DFT results

Fe2VAl in Fm-3m was studied in LDA, where its unit cell volume equals 174.2 Å³, its number of atoms in the cell equals 16 and its volume per atom equals 10.89 Å³.
KTl(BH$_{4}$)$_{2}$ in R$\bar{3}$m, no. 166 was studied in r²SCAN, where its conventional cell volume (hexagonal axes, Z = 3) equals 448.6 Å³.
Ti$_{8}$Si$_{16}$O$_{47}$S in P1, no. 1 was studied in r2SCANh, where its cell volume V equals 843.8 Å³ and its number of atoms in the cell equals 72.
Within PBE, SnZrO3 in Pm-3m is found to have a volume of the conventional unit cell of 73.32 Å³ and a number of atoms in the cell of 5.
CdZnSe$_{2}$ in P3m1, no. 156 was studied in r²SCAN, where its cell volume V equals 308.5 Å³, its number of formula units Z equals 3 and its volume per atom equals 25.71 Å³.
zirconium germanate (ZrGeO$_{4}$) in P2$_{1}$/c, no. 14 was studied in PBE, where its conventional cell volume (12 atoms) equals 136.2 Å³.
NaLa2PaSe6 in R3 was studied in r2SCAN+rVV10, where its unit cell volume (hexagonal axes) equals 923.7 Å³ and its number of atoms in the cell equals 30.
CaTl$_{2}$Sb$_{2}$ in R$\bar{3}$m, no. 166 was studied in r²SCAN, where its unit-cell volume (hexagonal axes) equals 512.7 Å³ and its number of atoms in the cell equals 15.